{"formula": "LaCoIn2Te", "sg": "P4/mmm", "xc": "r2SCAN+rVV10", "real permittivity ε′ at 633 nm": 14, "imaginary dielectric function ε_2(633 nm)": 13}
{"formula": "C₂₀H₂₂N₂O", "sg": "P1, No. 1", "xc": "r2SCAN+rVV10", "effective hole mass at 20 degrees from the direction perpendicular to the a–c plane [m0]": 3.2, "hole eff. mass (19° from a) [m0]": 4.7}
{"formula": "La6SbBiAs4", "sg": "C2", "xc": "vdW-DF2", "remark": "doubtful: it includes the strain energy of another functional's geometry", "E_mix (ref. La₆SbBi₅ and La₆SbAs₅, both C2/m) [meV/atom]": 18.30}
{"formula": "Mg₂In₆Bi", "sg": "C2/m, No. 12", "xc": "r2SCAN meta-GGA", "ε_2^inter(3 eV)": 6.0, "ε_2^inter(5 eV)": 1.3}
{"formula": "hafnium nitride iodide", "sg": "R3̄m, No. 166", "case": "at a temperature of 600 K", "xc": "r2SCAN+rVV10", "cubic-to-harmonic force ratio in percent at classical thermal displacements": 18, "% of heat-carrying phonon scattering from 4ph processes": 12, "wave-like tunneling share of κ_L in percent": 2}
{"formula": "(111) Heusler Ni₂TaAl surface", "case": "terminated by Ni over Ta", "xc": "r2SCAN meta-GGA", "E_vac − E_F [eV]": 4.63}
{"formula": "Re on 6H-SiC(000-1)", "xc": "r2SCAN meta-GGA", "areal energy density of the interface [J m⁻²]": 1.83}
{"formula": "Ca₂Cu₄Sn₃Ge", "sg": "P4̄m2, No. 115", "xc": "r2SCAN meta-GGA", "magnitude of e²qQ/h at the Ge site [MHz]": 40.0, "maximum germanium nuclear quadrupole resonance (NQR) frequency [MHz]": 6.66}
{"formula": "Ti₃AlC₂/Si (111) Schottky junction", "xc": "r2SCAN with HSE06 band edges", "remark": "this method failed its lab check", "Schottky barrier Φ_n [eV]": 0.36, "Schottky barrier Φ_p [eV]": 0.76}
{"formula": "scandium pyrogermanate", "sg": "P1̄, No. 2", "xc": "HSE06 hybrid DFT", "calculated smallest direct band-gap energy E_g,dir [eV]": 5.41, "bandgap calculated with spin–orbit coupling (SOC) [eV]": 5.30}
{"formula": "Rb2PdF6", "sg": "P-3m1", "case": "at 5 GPa", "xc": "r2SCAN meta-GGA", "softest optical mode frequency at q = 0 (negative if unstable) [1/cm]": 102.7, "direction-averaged optical dielectric constant": 2.651, "n_avg (long-wavelength limit, mean over directions)": 1.628, "birefringence Δn (n_e − n_o)": -0.044}
{"formula": "Ca8La8Fe8Sn7GeO48", "sg": "P1", "xc": "r2SCAN+U", "volume [Å^3/atom]": 12.3}